Simulation summary

ilmenite TiCoO3 | r2SCAN+U | volume of the conventional unit cell (hexagonal axes, 30 atoms) 310.5 Å³
SrFe2ZrO6 (P4/mmm) | GGA-PBE | cell volume V 107.5 Å³ | number of atoms in the cell 10
Pt4PdYb (Cmmm) | SevenNet-0 (machine-learned potential) | unit-cell volume (12 atoms) 219.4 Å³
Sc2B2I (P63/mmc) | r²SCAN | cell volume V (Z = 2) 154.5 Å³ | volume per atom 15.45 Å³
TlAuTe2 (I-4m2) | GGA-PBEsol | volume of the unit cell (8 atoms) 228.6 Å³ | volume per atom 28.57 Å³
ordered La4SbTe2Se0.5S0.5 (C2/m) | PET-OMat-S (machine-learned potential) | unit cell volume (32 atoms) 1043 Å³
MnMo2Ti (F-43m) | HSE | unit cell volume (Z = 4) 226.4 Å³ | volume per atom 14.15 Å³
rock-salt YSe (Fm-3m) | BLYP | unit cell volume (Z = 4) 202.6 Å³
Fe4IrCoSi2 (P-4m2) | PET-OMat-S (machine-learned potential) | unit-cell volume (8 atoms) 93.69 Å³
Ru2LuB2 (Fddd) | r²SCAN | unit cell volume 555.6 Å³ | number of formula units Z 8
CdCl2-type FeCl2 | vdW-DF3-opt2 | unit cell volume (hexagonal axes) 181.5 Å³ | number of atoms in the cell 9 | volume per atom 20.17 Å³
GeSnO3 (Amm2) | MACE-MPA-0 (machine-learned potential) | conventional cell volume (Z = 2) 139.1 Å³ | volume per atom 13.91 Å³
AgCu4Mg3Zn (Fmm2) | GGA-PBEsol | cell volume 524.2 Å³ | number of formula units Z 4 | volume per atom 14.56 Å³
Ga5P3As2 (C2) | r²SCAN | unit-cell volume 424.0 Å³ | number of formula units Z 2
CaBaO2 (P-6m2) | rigid-ion Morse (force field) | volume of the unit cell 67.52 Å³ | number of formula units Z 1
NaTiS2 (P63/mmc) | r²SCAN | cell volume V (8 atoms) 148.2 Å³
Al5Mo3Ti2 (C2/m) | r²SCAN | unit cell volume (Z = 4) 614.4 Å³
FeSi2 (P4/mmm) | OFR2 | cell volume 36.69 Å³ | number of atoms in the cell 3
Cd2SrP2 (P-3m1) | HSE | volume of the unit cell 119.9 Å³ | number of formula units Z 1 | volume per atom 23.99 Å³
AgSbTe (Pnma) | r²SCAN | conventional cell volume (Z = 4) 399.2 Å³
Rh5Mg3B2 (P4/mbm) | GGA-PBE | unit cell volume (20 atoms) 266.2 Å³
MgCd5S4Se2 (P-3m1) | r²SCAN | unit cell volume (Z = 1) 248.9 Å³
VTlF3 (Pm-3m) | r2SCAN+U | conventional cell volume 73.60 Å³ | number of formula units Z 1 | volume per atom 14.72 Å³
Ti2N2O (Cmc21) | GGA-PBE | unit cell volume (20 atoms) 333.9 Å³